First-principles data

According to revPBE, the Pd-Ni compound PdNi6 in Immm, orthorhombic (remark: another spin order may be lower) has a total magnetic moment per formula unit of 4.33 μB. At the r2SCAN+rVV10 level, the platinum vanadium selenide PtV2Se6 in C2/m, monoclinic shows a total magnetic moment of 0.00 μB per formula unit. At the r²SCAN level, CaMg(TeO3)2 in Pnma, orthorhombic shows a magnetic moment of 0.00 μB/formula unit. At the r2SCANh level, FeO in P42/mmc shows a magnetic moment of 0.00 μB per formula unit. According to r2SCAN+rVV10, stannite Cu2ZnSiTe4 in I-42m has a total magnetic moment of 0.00 μB per formula unit. According to HSE03, the calcium ruthenium iridium oxide Ca2RuIrO6 in C2/m, monoclinic (remark: doubtful; other calculations of this phase find no net moment) has a total spin moment per formula unit of 1.0 μB. According to r2SCAN+rVV10, the manganese gallium carbide Mn3GaC in Pm-3m, cubic has a total spin moment of 0.00 μB per formula unit. According to r²SCAN, MoBe in Pm-3m has a magnetic moment of 0.00 μB per formula unit.